First-principles data

- Fe2Ni9Al (space group P4/mmm): r2SCAN Vzz(Fe) 0.34 ×10²¹ V/m², EFG asymmetry (Fe) 0.00, Vzz(Al) -0.05 ×10²¹ V/m², EFG asymmetry (Al) 0.00, Al quadrupolar coupling constant CQ (absolute value) 0.186 MHz, maximum aluminum nuclear quadrupole resonance (NQR) frequency 0.056 MHz
- rhombohedral Zn₃Al₂ (space group R3̄m): r2SCAN Vzz(Al) 0.65 ×10²¹ V/m², EFG asymmetry (Al) 0.00, Al quadrupolar coupling constant CQ (absolute value) 2.29 MHz, maximum aluminum nuclear quadrupole resonance (NQR) frequency 0.687 MHz